{"compound": "Gd5Fe2B6", "space_group": "R-3m", "method": "PBE+U", "conventional cell volume (hexagonal axes, Z = 3) [Å³]": 604.9}